Computed values

P replacing As in Mn3Ti3SiAs2 (P-62m) (1 in 6) was studied in PBEsol+DMFT, where its largest lasting moment of a d shell in the paramagnet equals 1.438 μB and its largest instantaneous moment of a d shell equals 2.432 μB.
Within PBEsol+DMFT, Ta2Nb2S7Se (P3m1) is found to have a largest lasting moment of a d shell in the paramagnet of 0.186 μB, a largest instantaneous moment of a d shell of 1.679 μB and a mass enhancement of the quasiparticles of 1.077.
Al5Mo (R32) was studied in PBEsol+DMFT, where its largest lasting moment of a d shell in the paramagnet equals 0.059 μB, its largest instantaneous moment of a d shell equals 1.722 μB and its mass enhancement of the quasiparticles equals 1.047.
Within PBEsol+DMFT, ZnV4C2P (P-6m2) is found to have a largest lasting moment of a d shell in the paramagnet of 0.145 μB, a largest instantaneous moment of a d shell of 1.802 μB and a mass enhancement of the quasiparticles of 1.208.